First-principles data

Formula; Space group; Theory; Result
Li2SiO3; Cmc21; PET-OMat (a learned potential that was trained on PBE), at its own relaxed structure and not DFT's; "unit cell volume 242.4 Å³; number of formula units Z 4; volume per atom 10.10 Å³"
FeNi3; P4/mmm, tetragonal; DFT-r2SCAN; volume of the unit cell (Z = 1) 43.33 Å³
TaLa2N2S2; I4/mmm, tetragonal; DFT-r2SCAN; "volume of the conventional unit cell 253.5 Å³; number of atoms in the cell 14; volume per atom 18.11 Å³"
C6H4Br2ClN; P21/c; r2SCAN+rVV10; conventional cell volume (Z = 4) 754.9 Å³